PuNi<sub>4</sub> in C2/m was studied in r²SCAN, where its 44 component of the elastic stiffness tensor in Voigt notation equals 58.4 GPa, its 55 component of the elastic stiffness tensor in Voigt notation equals 69.0 GPa, its 66 component of the elastic stiffness tensor in Voigt notation equals 60.5 GPa, its 15 component of the elastic stiffness tensor in Voigt notation equals -4.2 GPa, its 25 component of the elastic stiffness tensor in Voigt notation equals 7.5 GPa and its 35 component of the elastic stiffness tensor in Voigt notation equals -5.0 GPa.
Within r2SCAN+U, clinopyroxene CaCoSi<sub>2</sub>O<sub>6</sub> is found to have a 46 component of the elastic stiffness tensor in Voigt notation of 1.9 GPa.
Sc<sub>2</sub>WO<sub>6</sub> in P321 was studied in r²SCAN, where its 11 component of the elastic stiffness tensor in Voigt notation equals 285 GPa, its 12 component of the elastic stiffness tensor in Voigt notation equals 116 GPa, its 13 component of the elastic stiffness tensor in Voigt notation equals 132 GPa, its 33 component of the elastic stiffness tensor in Voigt notation equals 223 GPa, its 44 component of the elastic stiffness tensor in Voigt notation equals 78.6 GPa and its 14 component of the elastic stiffness tensor in Voigt notation equals -1.3 GPa.
La8GeAs3Se4 in R-3m was studied in r2SCAN+rVV10, where its 11 component of the elastic stiffness tensor in Voigt notation equals 125 GPa, its 12 component of the elastic stiffness tensor in Voigt notation equals 37.9 GPa, its 13 component of the elastic stiffness tensor in Voigt notation equals 53.1 GPa, its 33 component of the elastic stiffness tensor in Voigt notation equals 104 GPa, its 44 component of the elastic stiffness tensor in Voigt notation equals 58.5 GPa and its 14 component of the elastic stiffness tensor in Voigt notation equals -22.3 GPa.
Within r²SCAN, Y<sub>4</sub>Co<sub>3</sub>Ga in Pmm2 is found to have a 11 component of the elastic stiffness tensor in Voigt notation of 85.8 GPa, a 12 component of the elastic stiffness tensor in Voigt notation of 58.3 GPa, a 13 component of the elastic stiffness tensor in Voigt notation of 55.8 GPa, a 22 component of the elastic stiffness tensor in Voigt notation of 86.8 GPa, a 23 component of the elastic stiffness tensor in Voigt notation of 49.2 GPa and a 33 component of the elastic stiffness tensor in Voigt notation of 68.7 GPa.
Within r2SCAN+U, MnHPO<sub>3</sub> in P2<sub>1</sub>/c is found to have a 44 component of the elastic stiffness tensor in Voigt notation of 26.0 GPa, a 55 component of the elastic stiffness tensor in Voigt notation of 27.8 GPa, a 66 component of the elastic stiffness tensor in Voigt notation of 32.4 GPa, a 15 component of the elastic stiffness tensor in Voigt notation of -0.5 GPa, a 25 component of the elastic stiffness tensor in Voigt notation of -3.0 GPa and a 35 component of the elastic stiffness tensor in Voigt notation of -2.5 GPa.
Gd3TaO7 in Cmcm was studied in r²SCAN, where its 11 component of the elastic stiffness tensor in Voigt notation equals 291 GPa, its 12 component of the elastic stiffness tensor in Voigt notation equals 95.0 GPa, its 13 component of the elastic stiffness tensor in Voigt notation equals 123 GPa, its 22 component of the elastic stiffness tensor in Voigt notation equals 208 GPa, its 23 component of the elastic stiffness tensor in Voigt notation equals 63.8 GPa and its 33 component of the elastic stiffness tensor in Voigt notation equals 299 GPa.
Within r2SCAN+U, MnScF5 in C2/c (remark: elastically unstable) is found to have a 44 component of the elastic stiffness tensor in Voigt notation of 0.0 GPa, a 55 component of the elastic stiffness tensor in Voigt notation of 53.7 GPa, a 66 component of the elastic stiffness tensor in Voigt notation of 9.5 GPa, a 15 component of the elastic stiffness tensor in Voigt notation of 49.7 GPa, a 25 component of the elastic stiffness tensor in Voigt notation of -17.1 GPa and a 35 component of the elastic stiffness tensor in Voigt notation of -14.3 GPa.